| Formula | Symmetry | System | Method | Result |
|---|---|---|---|---|
| Fe₂HfGe(110) surface | Fm3̄m, No. 225 | 4.2 Å thick film | PBEsol+DMFT | Sommerfeld coefficient γ 35.808 mJ/(mol K²) |
| HfTi2 | P6/mmm | - | PBEsol+DMFT | Sommerfeld coefficient γ 8.298 mJ/(mol K²) |
| CoZn6Pd | P4/mmm | - | PBEsol+DMFT | Sommerfeld coefficient γ 12.080 mJ/(mol K²) |
| Ca4In2Ga | R-3m | - | r2SCAN | energy above the convex hull 93 meV per atom; crystal binding energy relative to isolated atoms 2.71 eV atom⁻¹; density of states at the Fermi level 0.62 per eV per atom; γ_bare 10.22 mJ/(mol K²); theoretical density 3.53 g/cm³ |